InGa2N3 (space group #44), start: HSE06
functional: GW (G0W0 from HSE06)
calculated E_gap: 2.34 eV

Pd4Mo (space group #166), constrained to the Ta4Mo lattice
functional: HSE06 hybrid DFT
calculated E_gap: 0.00 eV

La2Rh (space group P-3m1)
functional: r2SCAN+rVV10
calculated E_gap: 0.00 eV

Mo(S1−xSex)2 (x = 0.757) (space group #160), random alloy
functional: HSE06 hybrid DFT
calculated E_gap: 1.43 eV